1. HF/HCOOH at 250 °C and 10000 Pa: B3LYP-D3(BJ) saddle energies with OrbMol vibrations in Eyring rates (remark: the pressure is the additive's, beside 1,000 Pa of HF) relative contribution of the additive-assisted pathway to the total nitride etch rate 0.98, log₁₀ of the etch rate R_nitride in nm·min⁻¹ -1.11, log10 selectivity towards nitride 4.51